Computed values

When LaZn2Al5 in Immm is calculated with r2SCAN meta-GGA, the magnitude of C_Q(Zn) is 2.05 MHz and the highest-frequency Zn NQR line is 0.591 MHz.

When Ni2ZnGa4 in R-3m is calculated with r2SCAN meta-GGA, the magnitude of C_Q(Zn) is 33.1 MHz and the highest-frequency Zn NQR line is 9.92 MHz.

When Sr2NiHfS5 in Cmc21 is calculated with r2SCAN meta-GGA, the magnitude of C_Q(Hf) is 1641 MHz and the highest-frequency Hf NQR line is 342 MHz.

When NaTbS2 in R-3m is calculated with r2SCAN meta-GGA, the magnitude of C_Q(S) is 0.039 MHz and the highest-frequency S NQR line is 0.020 MHz.

We ran r2SCAN meta-GGA on Ca2Ni2Ga3 in C2/m and found that its magnitude of C_Q(Ni) is 11.6 MHz and its highest-frequency Ni NQR line is 6.60 MHz.

We ran r2SCAN meta-GGA on Hf2TiSi2 in P4/mbm and found that its magnitude of C_Q(Ti) is 1.73 MHz, its highest-frequency Ti NQR line is 0.371 MHz, its Si-site V_zz is 2.01 ×10²¹ V/m² and its η of the EFG at Si is 0.13.

We ran r2SCAN meta-GGA on MoPt6In in P4/mmm and found that its magnitude of C_Q(In) is 35.9 MHz and its highest-frequency In NQR line is 5.98 MHz.

When Sr2Pd6BAs in R-3m is calculated with r2SCAN meta-GGA, the magnitude of C_Q(B) is 0.151 MHz, the highest-frequency B NQR line is 0.075 MHz, the As-site V_zz is -6.37 ×10²¹ V/m², the η of the EFG at As is 0.00, the magnitude of C_Q(As) is 47.9 MHz and the highest-frequency As NQR line is 23.9 MHz.

When ScTaV2O6 in R3 is calculated with r2SCAN+U, the magnitude of C_Q(Ta) is 253 MHz and the highest-frequency Ta NQR line is 54.2 MHz.

We ran r2SCAN meta-GGA on BaNb3S6 in P63/mcm and found that its magnitude of C_Q(S) is 4.07 MHz and its highest-frequency S NQR line is 2.06 MHz.

We ran r2SCAN meta-GGA on Sr7Hf(BO3)6 in R-3 and found that its magnitude of C_Q(B) is 2.60 MHz and its highest-frequency B NQR line is 1.33 MHz.

When BaAu10Al2 in Fmmm is calculated with r2SCAN meta-GGA, the magnitude of C_Q(Al) is 1.47 MHz and the highest-frequency Al NQR line is 0.426 MHz.

We ran r2SCAN meta-GGA on Au6Ge2Bi in C2/m and found that its magnitude of C_Q(Bi) is 154 MHz and its highest-frequency Bi NQR line is 25.6 MHz.

When Sr2BeHfS5 in Cmc21 is calculated with r2SCAN meta-GGA, the magnitude of C_Q(Hf) is 1558 MHz and the highest-frequency Hf NQR line is 332 MHz.

When Mg2AlCr3S8 in R-3m is calculated with r2SCAN meta-GGA, the magnitude of C_Q(Al) is 1.11 MHz, the highest-frequency Al NQR line is 0.332 MHz, the Cr-site V_zz is -0.91 ×10²¹ V/m², the η of the EFG at Cr is 0.40, the magnitude of C_Q(Cr) is 3.31 MHz and the highest-frequency Cr NQR line is 1.70 MHz.

We ran r2SCAN+rVV10 on Pd3AuBi6Sb2 in R-3 and found that its magnitude of C_Q(Bi) is 149 MHz, its highest-frequency Bi NQR line is 23.9 MHz, its Sb-site V_zz is 8.14 ×10²¹ V/m², its η of the EFG at Sb is 0.00, its magnitude of C_Q(Sb) is 107 MHz and its highest-frequency Sb NQR line is 32.1 MHz.

When NaPaOS2 in Cmcm is calculated with r2SCAN meta-GGA, the magnitude of C_Q(S) is 2.69 MHz and the highest-frequency S NQR line is 1.38 MHz.

When La5CoGa2 in Pbam is calculated with r2SCAN meta-GGA, the magnitude of C_Q(Ga) is 9.11 MHz and the highest-frequency Ga NQR line is 4.90 MHz.

When CaAlGe in P-6m2 is calculated with r2SCAN meta-GGA, the magnitude of C_Q(Al) is 1.71 MHz, the highest-frequency Al NQR line is 0.512 MHz, the Ge-site V_zz is -0.33 ×10²¹ V/m², the η of the EFG at Ge is 0.00, the magnitude of C_Q(Ge) is 1.54 MHz and the highest-frequency Ge NQR line is 0.257 MHz.

When MgTiPd6 in P4/mmm is calculated with r2SCAN meta-GGA, the magnitude of C_Q(Ti) is 2.54 MHz and the highest-frequency Ti NQR line is 0.543 MHz.

When Mg2InN in Cmcm is calculated with r2SCAN meta-GGA, the magnitude of C_Q(N) is 0.968 MHz and the highest-frequency N NQR line is 0.789 MHz.

We ran r2SCAN meta-GGA on Ba2AuZn6Al in C2/m and found that its magnitude of C_Q(Al) is 2.59 MHz and its highest-frequency Al NQR line is 0.776 MHz.

When Sr2Ag3GaAl4 in P-4m2 is calculated with r2SCAN meta-GGA, the magnitude of C_Q(Ga) is 17.6 MHz and the highest-frequency Ga NQR line is 8.80 MHz.

We ran r2SCAN+rVV10 on Cs2CaAg2(SCN)6·2H2O in P2_1/c and found that its magnitude of C_Q(O) is 8.37 MHz and its highest-frequency O NQR line is 2.29 MHz.